Computed values

Formula & Symmetry & Functional & Elastic constant (C11) [GPa] & Elastic constant (C12) [GPa] & Elastic constant (C13) [GPa] & Elastic constant (C22) [GPa] & Elastic constant (C23) [GPa] & Elastic constant (C33) [GPa] \\
\hline
Ga3AuCa2 & Cm & DFT-r2SCAN & 107 & 44.1 & 30.5 & 123 & 47.3 & 104 \\